Computed values

Q: What does r2SCAN+rVV10 give for CuLiI2 (I-42d)?
A: The energy above hull (E_hull) is 30 meV/atom, the cohesive energy is 2.91 eV atom⁻¹, the crystallographic density Dx is 4.62 g/cm^3 and the formation energy with SOC is -0.734 eV atom⁻¹.

Task: estimate the r2SCAN shifted to the HSE06 gap result for HgAcIO6 (P312).
Answer: n∞ 1.93, ε∞ 3.71, RI at 589 nm 1.96, long-wavelength birefringence 0.062, refractive-index anisotropy at 589 nm 0.067 and reciprocal dispersive power 33